{"formula": "cubic HgMg3S4", "sg": "P-43m", "xc": "r²SCAN with independent particles and HSE06's gap, at long wavelengths", "long-wave birefringence by independent particles": 0.000, "long-wave refractive index by independent particles": 2.14}
{"formula": "CaHf2O5", "sg": "P21/c", "xc": "r²SCAN with independent particles and HSE06's gap, at long wavelengths", "long-wave birefringence by independent particles": 0.022, "long-wave refractive index by independent particles": 2.07}